tetragonal YCsH4 (space group P4/nbm)
functional: DFT-r2SCAN
cell volume: 203.8 Å³
number of atoms in the cell: 12

monoclinic ZrHf3S4Te4 (space group Cm)
functional: PBE+D3(BJ)
conventional cell volume (24 atoms): 613.6 Å³

Na2ZrI6 (space group P-31m)
functional: r²SCAN+rVV10
unit cell volume: 335.5 Å³
number of atoms in the cell: 9
volume per atom: 37.28 Å³

orthorhombic Y5Si2 (space group Pmc21)
functional: DFT-r2SCAN
unit-cell volume (28 atoms): 766.4 Å³

triclinic Hg2Zn2SeTe2S (space group P1)
functional: DFT-PBEsol
unit cell volume: 437.1 Å³
number of formula units Z: 2

tetragonal AuLa5 (space group P4/mmm)
functional: SevenNet-l3i5 (machine-learned potential)
unit-cell volume: 205.6 Å³
number of formula units Z: 1
volume per atom: 34.27 Å³

monoclinic Nb2Mg2O7 (space group C2/m)
functional: DFT-PBEsol
cell volume V (Z = 2): 294.5 Å³
volume per atom: 13.39 Å³

tetragonal SnZnSb2 (space group I-42d)
functional: AM05
cell volume (16 atoms): 511.6 Å³

tetragonal TaVC2 (space group P4/mmm)
functional: SevenNet-l3i5 (machine-learned potential)
unit cell volume (4 atoms): 41.55 Å³
volume per atom: 10.39 Å³

monoclinic AlBaH5 (space group P21)
functional: DFT-r2SCAN
cell volume V: 166.0 Å³
number of formula units Z: 2

hexagonal PbYbLi (space group P-6m2)
functional: MACE-MPA-0 (machine-learned potential)
cell volume: 237.0 Å³
number of formula units Z: 3

1T-SnSSe
functional: PBE+D3(BJ)
cell volume (3 atoms): 72.08 Å³

orthorhombic Nb3N2 (space group Immm)
functional: DFT-HSE06
volume of the unit cell: 121.6 Å³
number of formula units Z: 2

trigonal AlIr4Fe3 (space group P-3m1)
functional: DFT-r2SCAN
volume of the unit cell: 322.3 Å³
number of formula units Z: 3

wurtz-stannite Ag2HgGeS4 (space group Pmn21)
functional: r²SCAN+rVV10
unit-cell volume: 363.7 Å³
number of atoms in the cell: 16

tetragonal HgRhMn2 (space group I4/mmm)
functional: DFT-r2SCAN
cell volume: 126.2 Å³
number of formula units Z: 2
volume per atom: 15.78 Å³